When holes in the valence band of sodium indate (NaInO2) [R-3m, #166] is calculated with r²SCAN + spin-orbit coupling, the Seebeck coefficient at 300 K (doping 1e+18 per cm³) is 840 μV/K, the Seebeck coefficient at 300 K (doping 1e+19 per cm³) is 642 μV/K, the Seebeck coefficient at 300 K (doping 1e+20 per cm³) is 444 μV/K and the Seebeck coefficient at 300 K (doping 1e+21 per cm³) is 253 μV/K.
When holes in the valence band of strontium hafnium titanium oxide Sr4Hf3TiO12 [P-1, #2] is calculated with r²SCAN + spin-orbit coupling, the Seebeck coefficient at 300 K (doping 1e+18 per cm³) is 737 μV/K, the Seebeck coefficient at 300 K (doping 1e+19 per cm³) is 539 μV/K, the Seebeck coefficient at 300 K (doping 1e+20 per cm³) is 344 μV/K and the Seebeck coefficient at 300 K (doping 1e+21 per cm³) is 168 μV/K.